DFT results

With non-SCC DFTB (tight binding), we obtain for low cristobalite (SiO₂) a total-energy difference E − E_P1 of -24.94 meV per atom.